We ran r²SCAN with HSE06 band edges on S incorporated on the O sublattice (S_O) in Au2O3 (Fdd2) (16b site (0.02, 0.33, 0.13), in equilibrium with the compound's decomposition products) and found that its formation energy (charge 0, Fermi level at VBM) is 5.06 eV.